DFT results

PET-MAD-S 1.6 (machine-learned potential) predicts that Ge5HfN8 (I-4) has a conventional cell volume (28 atoms) of 333.8 Å³ and a volume per atom of 11.92 Å³.